DFT results

PBE predicts that ZnInGaO₄ [R3m] has a volume of the unit cell (hexagonal axes, 21 atoms) of 254.7 Å³. LDA gives Ni6InPdSn3Sb [Pmm2] a conventional cell volume of 190.3 Å³ and a number of atoms in the cell of 12.